{"formula": "Sc7O2N5", "sg": "R-3m", "xc": "r2SCAN", "reflectance contrast between polarisations at 633 nm [points]": 26, "mean interband contribution to Im ε between 800 and 2500 nm": 10.9, "average 700–1350 nm optical absorption per particle volume for a small spherical nanoparticle in water [μm² per μm³]": 33.6, "average 400–700 nm optical absorption per particle volume for a small spherical nanoparticle in water [μm² per μm³]": 10.3}